vdW-DF-C09 predicts that SbGaSe2Te (C2/m, No. 12) has a volume of the unit cell of 524.5 Å³ and a number of formula units Z of 4. SCAN gives KB2AsO6 (R-3, No. 148) a volume of the unit cell (hexagonal axes, 30 atoms) of 343.8 Å³ and a volume per atom of 11.46 Å³. HSE06+D3 predicts that Na2MgSi (F-43m, No. 216) has a volume of the unit cell (Z = 4) of 305.6 Å³ and a volume per atom of 19.10 Å³. r2SCAN predicts that CaCuGe2O6 (C2/c, No. 15) has a volume of the unit cell of 477.6 Å³ and a number of atoms in the cell of 40. MACE-MPA-0 (machine-learned potential) gives B2 NbRu a volume of the unit cell of 32.27 Å³, a number of atoms in the cell of 2 and a volume per atom of 16.14 Å³. r²SCAN+U gives CdNiF6 (P312, No. 149) a volume of the unit cell of 99.60 Å³ and a number of atoms in the cell of 8. PET-MAD-S 1.6 (machine-learned potential) predicts that LuGaPAs (Pmm2, No. 25) has a volume of the unit cell (Z = 1) of 102.3 Å³. r2SCAN predicts that RhNiCu2Al4 (Imm2) has a volume of the unit cell (32 atoms) of 406.7 Å³ and a volume per atom of 12.71 Å³. PBEsol gives LaPdPb2 (P4/mmm) a volume of the unit cell of 100.3 Å³, a number of formula units Z of 1 and a volume per atom of 25.08 Å³. PBEsol predicts that In3Al2As3Sb2 (Imm2, No. 44) has a volume of the unit cell (20 atoms) of 568.5 Å³. PBE gives KAu2 (I4/mmm, No. 139) a volume of the unit cell of 170.0 Å³, a number of atoms in the cell of 6 and a volume per atom of 28.34 Å³. PET-OMat-S+D3(BJ) (machine-learned potential) predicts that KO4Cl (F-43m, No. 216) has a volume of the unit cell of 422.5 Å³ and a number of formula units Z of 4. r2SCAN predicts that HfRhZn (Cmcm, No. 63) has a volume of the unit cell (Z = 4) of 197.5 Å³. PBEsol predicts that SrMg3ZnO5 (Cm, No. 8) has a volume of the unit cell of 224.6 Å³ and a number of formula units Z of 2. PET-OMat-S (machine-learned potential) predicts that ScCoSi (Pnma, No. 62) has a volume of the unit cell (12 atoms) of 175.4 Å³. PET-OMAD-S+D3(BJ) (machine-learned potential) gives Sr3In3SnGe2H3 (R3) a volume of the unit cell (hexagonal axes, 36 atoms) of 750.9 Å³. MACE-MPA-0+D3(BJ) (machine-learned potential) predicts that Sr2HfTiO6 (Amm2) has a volume of the unit cell of 263.2 Å³ and a number of formula units Z of 2. PBE gives Sn4GeC3 (P-43m, No. 215) a volume of the unit cell of 156.0 Å³ and a number of atoms in the cell of 8. optB88-vdW predicts that ZrTi3S7Se (P3m1, No. 156) has a volume of the unit cell (12 atoms) of 244.9 Å³. r2SCAN predicts that Ti2CoPt (P2/m, No. 10) has a volume of the unit cell (Z = 2) of 115.5 Å³. HSE06 predicts that Mg2Cd4Se5Te (Cm, No. 8) has a volume of the unit cell of 700.8 Å³ and a number of formula units Z of 2. MACE-MPA-0 (machine-learned potential) predicts that VMoCo2Si2 (Pmn21, No. 31) has a volume of the unit cell of 146.3 Å³ and a number of atoms in the cell of 12. r2SCAN gives PbSnS2 (R-3m, No. 166) a volume of the unit cell (hexagonal axes) of 307.5 Å³, a number of formula units Z of 3 and a volume per atom of 25.62 Å³. PBE predicts that Ti3Ta3Ru4Cu2 (P-3m1) has a volume of the unit cell of 182.4 Å³, a number of atoms in the cell of 12 and a volume per atom of 15.20 Å³.